DFT results

- Tl₂MnBr₄Cl₂ [I4/mmm, tetragonal]: r2SCAN+U+rVV10 electron effective mass 0.88 m_e
- Mg₂V₂O₇(001) (P-1) contacted by NdZn(100) (Pm-3m): r2SCAN+rVV10 with HSE06 band edges (remark: this method failed a lab check: a barrier's change between two metals on one substrate; 4f levels left out) electron barrier 0.31 eV, hole barrier 3.91 eV
- Yb3P2S8 [P-3m1]: r2SCAN+rVV10 reflectance (450 nm) 15 %, reflectance (550 nm) 15 %, reflectance (633 nm) 15 %, reflectance (650 nm) 16 %
- CaFeSi2O6 [C2/c]: r2SCAN+U and HSE06 highest polar longitudinal frequency 1133 cm-1
- Ta₃Pd₂ [I4/mmm, tetragonal]: GGA-PBEsol density of states within about 0.2 eV of the Fermi level 0.681 states/eV per atom, shear modulus (Hill average) 72.60 GPa, Young's modulus (Hill average) 196.2 GPa, elastic constant C11 271.0 GPa, elastic constant C12 223.8 GPa, elastic constant C13 173.1 GPa
- YPtIn4 [Cmcm]: r²SCAN electrons per atom (filled shells, Y 4d) 2.0, band centre from the Fermi level (filled shells, Y 4d) -2.48 eV, electrons per atom (filled shells, Pt 5d) 9.0, band centre from the Fermi level (filled shells, Pt 5d) -3.87 eV, electrons per atom (filled shells, In 5s) 1.1, band centre from the Fermi level (filled shells, In 5s) -6.02 eV
- NbSbO₄ [Pna2₁, orthorhombic]: r²SCAN magnetic moment 0.00 μB/atom
- Nb3O7F [Cm]: r²SCAN strongest infrared line 645 cm-1, strongest infrared line's intensity 2790 km/mol, total infrared intensity 18262 km/mol, highest polar longitudinal frequency 990 cm-1